Simulation summary

Formula  Space group  Theory  Remark  Result
intermetallic FePdNi  Imm2  r2SCAN  -  total magnetic moment per formula unit 4.04 μB
FNbO2  Cc  r2SCAN  -  total magnetic moment per formula unit 0.00 μB
barium hafnium phosphide BaHfP2  R-3m  r2SCAN  -  magnetic moment 0.00 μB per formula unit
neptunium cobalt silicide NpCo2Si2  I4/mmm  PBE  -  net magnetic moment per f.u. 0.00 Bohr magnetons
intermetallic Mg5Ag3  P4/mmm  r2SCAN  -  total magnetic moment per formula unit 0.00 μB
F6Fe3LiO2  P-421m  r2SCAN+U  -  total spin moment per formula unit 0.00 μB
intermetallic CoPd  P3m1  AM05  another spin order may be lower  net magnetic moment 2.13 μB per formula unit
intermetallic Ca5Ni3  I4/mcm  r2SCAN  -  total spin moment per formula unit 0.00 μB
Cd2HgSeTe2  Cmc21  r2SCAN+rVV10  -  net moment per formula unit 0.00 μB
HfO5Te  C2/c  r2SCAN  -  magnetic moment 0.00 μB per formula unit
intermetallic VGa4  Im-3m  PBEsol  other calculations of this phase find no net moment  total magnetic moment 0.66 μB per formula unit
GaNiO6Si2  R3  r2SCAN  another spin order may be lower  total magnetic moment per formula unit 1.14 μB
lithium scandium protactinium sulfide LiSc3Pa3S8  R-3m  r2SCAN  -  total spin moment 3.68 μB/formula unit
manganese cobalt nickel silicide Mn2Co3NiSi2  P-4m2  r2SCAN  -  net magnetic moment 11.00 μB per formula unit
Sr5InSi2  I4/mcm  r2SCAN  -  total magnetic moment 0.00 μB/formula unit
CdCu2GeSe2Te2  C2  r2SCAN+rVV10  -  net moment per formula unit 0.00 μB